Calculated properties

Calculations on ZrSiSb in Pnma with r2SCAN meta-GGA yield a volume of the conventional unit cell (12 atoms) of 247.0 Å³ and a volume per atom of 20.58 Å³.

With rSCAN, we obtain for AlZnAu in F4̄3m a volume of the conventional unit cell (12 atoms) of 218.1 Å³.

With r2SCAN meta-GGA, we obtain for Cu₅Ag₄O₁₀ in P2/m a volume of the conventional unit cell (19 atoms) of 238.8 Å³.

Calculations on C₁₂H₁₈Cd₂Cl₄N₆Te₂ in P1̄ with PET-OMAD-S+D3(BJ) (machine-learned potential) yield a volume of the conventional unit cell (Z = 1) of 530.4 Å³.

Calculations on Ga₃PAs₂ in Imm2 with DFT (PBE) yield a volume of the conventional unit cell (12 atoms) of 272.4 Å³.

With optB86b-vdW, we obtain for YScSe4 in P4mm a volume of the conventional unit cell of 128.6 Å³ and a number of formula units Z of 1.

Calculations on AgAuLa in I4mm with MACE-MPA-0 (machine-learned potential) yield a volume of the conventional unit cell of 146.7 Å³ and a number of formula units Z of 2.

With r2SCAN+D3(BJ), we obtain for C2H4N2Se2 in P21/c a volume of the conventional unit cell of 268.5 Å³ and a number of atoms in the cell of 20.